Crystal & Space group & Case & Functional & Remark & Position of the strongest Raman peak between 120 and 400 cm⁻¹ [1/cm] \\
\hline
Cs$_{2}$GeICl$_{3}$ & Pnma & window: 120 400 & r²SCAN & with a line 99% as strong at 243 cm⁻¹ & 209 \\